Simulation summary

- Ba2PbInO6 (space group C2/m, #12): r2SCAN+rVV10 reflectance contrast between polarisations at 555 nm 3 points